Simulation summary

Within PBEsol+DMFT at 600 K, CuN2NiSr2 (P21/m, monoclinic) (double counting: following, bands: pbesol, kelvin: 600) is found to have a magnetic-ion contribution to the states at the poorer edge of the DMFT gap (0 if there is no gap or a wide band sets it) of 0.00 %.